BaCo2P4 (I4/mmm); r2SCAN meta-GGA; ΔHf -0.7 eV/atom
Li2Zn2AsP (No. 115), 1 + 1 superlattice; DFT-LDA; ΔHf -0.5 eV/atom
ordered Hf0.25Zr0.75N (No. 139); MACE-MPA-0 (machine-learned potential); ΔHf -1.8 eV/atom
Hf2Ru2AsP (No. 174); DFT-LDA; ΔHf -1.0 eV/atom
TlAlSe2 (I4/mcm); r2SCAN meta-GGA; ΔHf -0.9 eV/atom
MoReRh2 (No. 123); r2SCAN meta-GGA; ΔHf -0.1 eV/atom
Lu2ZnO2I4 (P-4m2); r2SCAN meta-GGA; ΔHf -2.2 eV/atom
MnFe3 (No. 123); DFT (PBEsol); ΔHf 0.0 eV/atom